{"formula": "Sr2PO3F3", "sg": "P1", "xc": "r²SCAN", "calculated density [g/cc]": 4.10, "energy relative to competing phases [meV/atom]": 22, "cohesive energy [eV per atom]": 5.48}
{"formula": "Pb2CdF6", "sg": "P31c", "xc": "r²SCAN", "calculated density [g/cc]": 7.90, "energy relative to competing phases [meV/atom]": 28, "cohesive energy [eV per atom]": 3.84}
{"formula": "orthorhombic Th2Se4SCl", "sg": "Pmm2", "xc": "r²SCAN+rVV10", "calculated density [g/cc]": 6.45, "energy relative to competing phases [meV/atom]": 131, "cohesive energy [eV per atom]": 5.19, "N(EF) [per eV per atom]": 0.08}
{"formula": "LiPd2H", "sg": "P-3m1", "xc": "r²SCAN", "calculated density [g/cc]": 8.07, "energy relative to competing phases [meV/atom]": 133, "cohesive energy [eV per atom]": 3.23, "N(EF) [per eV per atom]": 0.25}
{"formula": "orthorhombic VRu", "sg": "Pmma", "xc": "r²SCAN", "calculated density [g/cc]": 9.40, "energy relative to competing phases [meV/atom]": 6, "cohesive energy [eV per atom]": 5.81, "N(EF) [per eV per atom]": 0.44}
{"formula": "rhombohedral LuCu3Se3", "sg": "R-3", "measured": "LuCu3Se3 (trigonal, Cu2Gd2/3Se2 type): density 7.33 g/cm³ (X-ray)", "xc": "r²SCAN", "calculated density [g/cc]": 7.43, "energy relative to competing phases [meV/atom]": 29, "cohesive energy [eV per atom]": 4.19}
{"formula": "orthorhombic K2NiBr3Cl", "sg": "Immm", "xc": "r²SCAN+rVV10", "calculated density [g/cc]": 3.52, "energy relative to competing phases [meV/atom]": 20, "cohesive energy [eV per atom]": 3.29}
{"formula": "hexagonal InNbS2", "sg": "P-6m2", "xc": "r²SCAN", "calculated density [g/cc]": 5.41, "energy relative to competing phases [meV/atom]": -25, "cohesive energy [eV per atom]": 4.73, "N(EF) [per eV per atom]": 0.38}
{"formula": "monoclinic Mn7O8", "sg": "C2/m", "xc": "r²SCAN+U", "calculated density [g/cc]": 5.12, "N(EF) [per eV per atom]": 0.286}
{"formula": "Zr2B2Bi", "sg": "P-6m2", "xc": "r²SCAN", "calculated density [g/cc]": 8.75, "energy relative to competing phases [meV/atom]": 144, "cohesive energy [eV per atom]": 5.89, "N(EF) [per eV per atom]": 0.39}
{"formula": "rhombohedral uranium nitride chloride", "sg": "R-3m", "xc": "r²SCAN+rVV10", "calculated density [g/cc]": 8.00, "energy relative to competing phases [meV/atom]": 38, "cohesive energy [eV per atom]": 6.07}
{"formula": "hexagonal K2Ca3Bi3", "sg": "P63/mcm", "xc": "PBE", "calculated density [g/cc]": 4.66, "energy relative to competing phases [meV/atom]": 115, "cohesive energy [eV per atom]": 2.50, "N(EF) [per eV per atom]": 0.96}
{"formula": "orthorhombic MnAlSi", "sg": "F222", "xc": "PBE", "calculated density [g/cc]": 4.97, "cohesive energy [eV per atom]": 4.30}
{"formula": "hexagonal LaCuSn", "sg": "P63/mmc", "xc": "r²SCAN", "calculated density [g/cc]": 7.07, "energy relative to competing phases [meV/atom]": -49, "cohesive energy [eV per atom]": 4.35, "N(EF) [per eV per atom]": 0.16}
{"formula": "tetragonal AgCuBr2", "sg": "P-4m2", "xc": "r²SCAN", "calculated density [g/cc]": 5.25, "energy relative to competing phases [meV/atom]": 45, "cohesive energy [eV per atom]": 2.73}
{"formula": "trigonal LiCdI3", "sg": "P3m1", "xc": "vdW-DF3-opt2", "calculated density [g/cc]": 4.88}